With Stillinger-Weber (force field), we obtain for Hg₅CdTe₆ (P3m1) a cell volume of 404.9 Å³ and a number of formula units Z of 1.
With DFT (PBEsol), we obtain for AgRhMg₄ (P4/mmm) a cell volume V of 106.7 Å³ and a number of atoms in the cell of 6.